First-principles data

## RbBi<sub>2</sub>Br<sub>7</sub> (P-1)
r2SCAN+rVV10 results
B/G: 2.64
compressional wave velocity: 2.16 km s⁻¹
v<sub>t</sub>: 1.08 km s⁻¹
mean sound speed: 1.21 km s⁻¹
Debye temperature (Θ<sub>D</sub>): 111 K
minimum lattice thermal conductivity: 0.22 W/(m·K)

## Ba<sub>4</sub>Hf<sub>3</sub>O<sub>10</sub> (I4/mmm), temperature: 300 K
r2SCAN meta-GGA results
third-order force as a percentage of the second-order force for classical thermal displacements: 15
4ph percentage of the scattering rate of heat-carrying modes: 14
100 × κ<sub>C</sub>/(κ<sub>P</sub> + κ<sub>C</sub>): 11